Simulation summary

formula; symmetry; method; Re ε_r at 633 nm wavelength; ε_2 at 633 nm
tetragonal InMgY2C; P4/mmm, No. 123; DFT (r2SCAN); 3.5; 13
cubic CdNi4Nd; F-43m, No. 216; DFT (r2SCAN); -9.9; 21